DFT results

Crystal & Space group & System & Functional & Remark & Electron effective mass m* [m₀] \\
\hline
tetragonal KSr2Nb3O10 & P4/mmm, No. 123 & - & GGA-PBEsol & - & 0.40 \\
monoclinic BeNiGe2O6 & C2/c, No. 15 & - & r²SCAN+U & - & 0.41 \\
orthorhombic In2Ga3P3Te2Se & Pmm2, No. 25 & - & GGA-PBEsol & doubtful: the gap is so narrow that the bands may be inverted & 0.16 \\
Cs3SnGe2Cl9 & P-3m1 & - & r²SCAN+rVV10 & - & 0.31 \\
monoclinic RbTl2TaBr8 & P2/m, No. 10 & - & r²SCAN+rVV10 & - & 2.20 \\
triclinic Nd2Mo4O15 & P-1, No. 2 & - & r²SCAN & - & 27.00 \\
tetragonal Cs2GeI4 & I4/mmm, No. 139 & - & r²SCAN+rVV10 & - & 0.19 \\
elpasolite Cs2KGaF6 & - & ε_[001] = +2%, uniaxial & GGA-PBEsol & - & 0.48 \\
BaLiBi & P63/mmc & +1.8% shear strain between [0001] and [1-100] & r²SCAN & doubtful & 0.36 \\
CaMnO2 & Fd-3m & - & r²SCAN+U & - & 0.39 \\
monoclinic Sr2PrSbO6 & P21/c, No. 14 & - & r²SCAN & - & 0.60 \\
monoclinic Ba2SnI6 & C2/m, No. 12 & - & r²SCAN+rVV10 & doubtful & 0.71 \\
CuCdZnF6 & P-31c & - & r²SCAN & - & 24.00 \\
monoclinic AgCuAl2S2Te2 & C2, No. 5 & - & GGA-PBEsol & - & 0.17 \\
Na2Ca3PaTe6 & C2/m & - & r²SCAN+rVV10 & - & 11.00 \\
tetragonal BiNbO4 & I41/a, No. 88 & lattice parameters set to BiVO4 values & GGA-PBEsol & - & 0.98 \\